Calculated properties

r2SCAN meta-GGA run on Sc2Rh4Ir2C (I4/mmm), 193Ir Mössbauer spectrum finished: iridium isomer shift referenced to metallic iridium = 0.55 mm/s